DFT results

When Ti4C [C2/m] is calculated with DFT (r2SCAN), the unit cell volume (Z = 2) is 150.8 Å³.
When YScPdAg [F-43m, No. 216] is calculated with DFT (r2SCAN), the volume of the conventional unit cell (Z = 4) is 332.0 Å³.
When BiCoO3 [I4/m, No. 87] is calculated with DFT (r2SCAN), the volume of the conventional unit cell (40 atoms) is 502.4 Å³.
We ran PET-OMAD-S (machine-learned potential) on Cd4Ag4Bi3Sb [I4mm, No. 107] and found that its conventional cell volume (Z = 2) is 554.7 Å³.
When AgFeS2 [Pna21, No. 33] is calculated with DFT (r2SCAN), the conventional cell volume (Z = 4) is 333.6 Å³.
When CuAuAl2Se4 [I-4, No. 82] is calculated with DFT-PBEsol, the cell volume V (16 atoms) is 359.8 Å³.
When Mg2Ge2PBi3 [C2, No. 5] is calculated with vdW-DF-cx, the volume of the unit cell (16 atoms) is 500.3 Å³.
We ran r²SCAN+rVV10 on Pt2Te [P63/mmc, No. 194] and found that its unit-cell volume is 116.0 Å³, its number of atoms in the cell is 6 and its volume per atom is 19.33 Å³.
We ran r²SCAN+rVV10 on Co2NiCu3As3 [P21/m, No. 11] and found that its cell volume is 919.4 Å³ and its number of atoms in the cell is 72.
We ran DFT-PBEsol on ZrTi9Ge6 [Amm2] and found that its unit cell volume is 512.1 Å³, its number of formula units Z is 2 and its volume per atom is 16.00 Å³.
We ran r²SCAN+D3(BJ) on Al4Te3S [Cm, No. 8] and found that its unit cell volume (16 atoms) is 466.6 Å³ and its volume per atom is 29.16 Å³.
When Cu4MnTeSe3 [Cm, No. 8] is calculated with DFT-PBEsol, the unit cell volume (Z = 2) is 351.9 Å³.
We ran vdW-DF2 on VCr3 [Fm-3m, No. 225] and found that its unit-cell volume (Z = 4) is 199.9 Å³ and its volume per atom is 12.50 Å³.
When YC [Pna21, No. 33] is calculated with r²SCAN+rVV10, the unit-cell volume (24 atoms) is 404.9 Å³.
We ran DFT (r2SCAN) on MnHf7Zr8O32 [Fmm2, No. 42] and found that its volume of the conventional unit cell is 2156 Å³ and its number of atoms in the cell is 192.
When Re2AlGe [P4mm, No. 99] is calculated with DFT (r2SCAN), the cell volume (Z = 1) is 56.80 Å³.
We ran rVV10 on Si2SeS3 [P21, No. 4] and found that its unit cell volume (12 atoms) is 290.9 Å³.
When Ba4Ta2S9 [P321] is calculated with DFT (r2SCAN), the unit cell volume is 1252 Å³ and the number of formula units Z is 3.
When Y2PdPt4Al3 [P-4m2, No. 115] is calculated with DFT (r2SCAN), the volume of the unit cell is 182.6 Å³, the number of formula units Z is 1 and the volume per atom is 18.26 Å³.
We ran PET-OMat-S (machine-learned potential) on double perovskite Ba2CoWO6 and found that its volume of the conventional unit cell is 557.6 Å³ and its number of formula units Z is 4.
When Hf4Zr2C3O2 [C2, No. 5] is calculated with MACE-MPA-0 (machine-learned potential), the unit cell volume is 295.3 Å³ and the number of formula units Z is 2.
When C14 Laves phase ScRe2 is calculated with DFT (r2SCAN), the cell volume V (Z = 4) is 205.7 Å³.
We ran r²SCAN+rVV10 on K3Ag3Bi2 [R-3m, No. 166] and found that its unit cell volume (hexagonal axes) is 744.2 Å³ and its number of formula units Z is 3.
We ran hybrid DFT (HSE06) on PtAl4Sn [P4/mmm, No. 123] and found that its unit cell volume (Z = 1) is 118.3 Å³.
When KHgPdCl6 [C2] is calculated with r²SCAN+rVV10, the volume of the unit cell is 500.2 Å³ and the number of atoms in the cell is 18.
We ran hybrid DFT (HSE06) on Cs2ZnSnTe4 [I-42m] and found that its volume of the unit cell is 633.5 Å³ and its number of formula units Z is 2.
We ran DFT (r2SCAN) on Tl2SrO2 [P-3m1, No. 164] and found that its unit cell volume (Z = 1) is 106.6 Å³.
When MnFe2O4 [Imma] is calculated with PBE+U, the unit cell volume is 317.8 Å³, the number of formula units Z is 4 and the volume per atom is 11.35 Å³.
When Ir2BiAsS2 [P21, No. 4] is calculated with hybrid DFT (HSE06), the volume of the unit cell (Z = 2) is 213.6 Å³ and the volume per atom is 17.80 Å³.
When YLuNb2O8 [C2] is calculated with DFT-PBEsol, the volume of the unit cell is 285.3 Å³ and the number of formula units Z is 2.
We ran r²SCAN+rVV10 on rock-salt KBr [Fm-3m] and found that its unit cell volume is 279.8 Å³, its number of atoms in the cell is 8 and its volume per atom is 34.97 Å³.
We ran DFT (r2SCAN) on La3Pt2Si4 [C2/m] and found that its volume of the conventional unit cell is 401.2 Å³, its number of atoms in the cell is 18 and its volume per atom is 22.29 Å³.